formula, space group, functional, result
C12H12N2O5, "P-1, triclinic", r2SCAN+rVV10, volume of the conventional unit cell 548.7 Å³; number of atoms in the cell 62
CsBa3Cu3P3, "R3m, rhombohedral", r2SCAN+rVV10, volume of the conventional unit cell (hexagonal axes) 846.0 Å³; number of formula units Z 3